## La2Zn3P4 (space group P21/m)
PET-MAD, harmonic, on a structure that the potential relaxed and DFT didn't results
wavenumber of the lowest-lying q = 0 optical phonon computed with an ML potential (negative for an unstable mode): 57 cm⁻¹
highest Γ-point phonon frequency without LO-TO splitting (machine-learning potential): 342 cm⁻¹
phonon ω_min over cell-doubling q (ML potential, < 0 if imaginary): 33 cm⁻¹
imaginary soft-mode frequency from an ML potential (most negative value, 0 if none): 0 cm⁻¹
highest phonon wavenumber calculated with a machine-learning force field: 343 cm⁻¹
average phonon frequency from a machine-learning interatomic potential: 179 cm⁻¹